Simulation summary

r2SCAN+D3(BJ) gives V3S2 (I4/mmm) (under 6 GPa pressure) a relative volume variation of -7.016 %.
r²SCAN gives MgCdS2 (R3m) (under 1.5 GPa pressure) a relative volume variation of -2.326 %.
HSE predicts that HgZn4Te5 (R3m) (under 2 GPa pressure) has a relative volume variation of -3.916 %.
r²SCAN predicts that Mg4CuGa (I422) (under 2 GPa pressure) has a relative volume variation of -3.222 %.